First-principles data

| Formula | Symmetry | Case | Theory | Remark | Result |
|---|---|---|---|---|---|
| NiRhAs | P4/nmm | - | HSE06 + spin-orbit coupling | - | electrical conductivity per relaxation time σ/τ of the undoped material at room temperature 260 ×10¹⁸ per Ω m s; electrical conductivity per relaxation time σ/τ of the undoped material at 600 K 260 ×10¹⁸ per Ω m s; electrical conductivity per relaxation time σ/τ of the undoped material at 900 K 260 ×10¹⁸ per Ω m s |
| AlGa<sub>3</sub>AsSb<sub>3</sub> | Pmm2 | ε<sub>biax</sub> = +1.2% in the (100) plane | r2SCAN meta-GGA | without LO-TO splitting | highest-frequency Γ mode without LO–TO splitting 329 cm^-1 |
| Sr2ScMoO6 | P-1 | - | r²SCAN+U | - | VB1–VB2 splitting in the spin channel of the VBM 1.55 eV |
| GaNaTeSe | Cc | - | HSE06 hybrid DFT | - | computed E<sub>gap</sub> 2.59 eV |
| MoCoSr<sub>2</sub>O<sub>6</sub> | P2<sub>1</sub>/c | - | r²SCAN+U | - | stiffness matrix element C<sub>46</sub> 0.7 GPa |
| CrInTe<sub>2</sub> | P-3m1 | - | r²SCAN+rVV10 | - | largest sphere-integrated spin magnetic moment 3.38 μ_B |
| AuRbCsSb | P2<sub>1</sub>/m | - | r2SCAN meta-GGA | - | min. optical phonon freq. at Γ (imag. as negative) 24.98 cm^-1 |
| U<sub>3</sub>Si<sub>2</sub>C<sub>2</sub> | I4/mmm | - | r2SCAN meta-GGA | - | resistivity–mean free path product along the worst axis 57.3 ×10⁻¹⁶ Ω m²; degree of transport spin polarisation -28 % |
| melt-quenched amorphous S<sub>0.55</sub>Ge<sub>0.34</sub>Te<sub>0.11</sub> | - | - | r²SCAN with HSE06's shift | a learned potential made the glass | refractive index (1550 nm) 2.382 |
| Sc<sub>4</sub>C<sub>2</sub>ON | I-4m2 | - | r2SCAN meta-GGA | - | first-neighbor distance r(Sc–N) 2.24 Å; first-neighbor distance r(Sc–C) 2.28 Å; first-neighbor distance r(Sc–O) 2.28 Å |
| Al<sub>0.125</sub>Ga<sub>0.875</sub>As<sub>0.625</sub>P<sub>0.375</sub>/GaP heterostructure, (001) orientation, at the in-plane lattice constant of GaP | - | - | HSE06 + spin-orbit coupling | - | conduction-band edge of GaP above that of Al<sub>0.125</sub>Ga<sub>0.875</sub>As<sub>0.625</sub>P<sub>0.375</sub> 0.069 eV; valence-band edge of Al<sub>0.125</sub>Ga<sub>0.875</sub>As<sub>0.625</sub>P<sub>0.375</sub> above that of GaP 0.411 eV; computed energy gap of Al<sub>0.125</sub>Ga<sub>0.875</sub>As<sub>0.625</sub>P<sub>0.375</sub> 1.738 eV; computed energy gap of GaP 2.218 eV |
| Sc<sub>2</sub>Y<sub>2</sub>BCl<sub>5</sub> | C2/m | - | r2SCAN meta-GGA | - | principal EFG component V<sub>zz</sub> at the B site -0.30 ×10²¹ V/m²; B quadrupolar asymmetry parameter η<sub>Q</sub> 0.37; magnitude of the B quadrupole coupling constant 0.291 MHz; highest ν<sub>NQR</sub>(B) 0.149 MHz |